{"compound": "PrIr2B2", "space_group": "Fddd", "method": "PBEsol, quasi-harmonic to first order, at constant pressure", "C_p at 300 K (PBEsol) [J/(mol K)]": 105.0}
{"compound": "Hf6IrAl2", "space_group": "P-62m", "method": "PBEsol, quasi-harmonic to first order, at constant pressure, with the electrons' part, if any", "C_p at 300 K (PBEsol) [J/(mol K)]": 222.3}
{"compound": "TaTiC2", "space_group": "R-3m", "method": "PET-OMAD-S (machine-learned potential)", "S(298.15 K) [J/(mol K)]": 67.28}
{"compound": "GaPH2Br2", "space_group": "Imm2", "method": "a learned potential, harmonic, on a structure that the potential relaxed and DFT didn't", "MLIP ratio of the top to the bottom of the first phonon gap (1 if gapless)": 1.5, "zero-point vibrational energy (ZPVE) from a machine-learning interatomic potential [meV atom⁻¹]": 98.2, "vibrational entropy at 298 K from a machine-learning potential [J/(mol K)]": 176.4}
{"compound": "LuBSe3", "space_group": "R-3c", "method": "PET-OMAD-S (machine-learned potential)", "min. optical phonon freq. at Γ (imag. as negative) [cm^-1]": 26.36, "linear CTE α_avg (300 K) [10⁻⁶/K]": 14.88, "average Grüneisen parameter at 300 K": 1.586, "C_P(T = 300 K) [J/(mol K)]": 111.80, "S(298.15 K) [J/(mol K)]": 185.65}
{"compound": "BaAg2S2", "space_group": "P-3m1", "system": "element: Ba", "method": "r²SCAN+rVV10, harmonic", "ratio of upper to lower edge energy of the lowest-energy phonon gap with the r2SCAN meta-GGA (taken as 1 if gapless)": 1.34, "zero-point energy E_ZP from r2SCAN phonons [meV atom⁻¹]": 24.0, "r2SCAN vibrational entropy at 298 K [J/(mol K)]": 211.0, "harmonic heat capacity at 298 K by r2SCAN [J/(mol K)]": 119.5, "r2SCAN Ba-projected mean phonon frequency ⟨ω⟩ [cm^-1]": 96, "one-dimensional root-mean-square displacement of barium at 298 K from dispersion-corrected r2SCAN [Å]": 0.100}
{"compound": "FrLaO2", "space_group": "P6_3/mmc", "method": "PBEsol, harmonic, at constant volume", "harmonic C_v(298 K) from PBEsol [J/(mol K)]": 91.6}
{"compound": "CaCN2", "space_group": "C2/m", "method": "PET-OMAD-S (machine-learned potential)", "linear CTE α_avg (300 K) [10⁻⁶/K]": 8.883, "average Grüneisen parameter at 300 K": 0.880, "C_P(T = 300 K) [J/(mol K)]": 69.32, "S(298.15 K) [J/(mol K)]": 72.52, "measured": "CaCN2 (F5_1, R-3m): standard entropy = 81.6 J/(mol K) (298 K); CaCN2 (R-3m): heat capacity = 83.24 J/(mol K) (298.15 K)"}